formula; functional; remark; Schottky barrier height for electrons [eV]; Schottky barrier height for holes [eV]
MgAu(110)/Si2N2O(010) Schottky contact; r²SCAN+rVV10 with HSE06 band edges; this method failed a lab check: a barrier's change between two metals on one substrate; 3.42; 3.23
P6/mmm HfB2(10-11) on P42/nmc HfO2(100); r²SCAN+rVV10 with HSE06 band edges; this method failed a lab check: a barrier's change between two metals on one substrate; 1.86; 4.44
TaO2(101)/ScPtSb(110) Schottky contact; r²SCAN+rVV10 with HSE06 band edges; this method failed a lab check: a barrier's change between two metals on one substrate; 1.01; -0.23
3C-SiC(100)/Rh2P interface; r²SCAN with HSE06 band edges; this method failed its lab check; 0.94; 1.28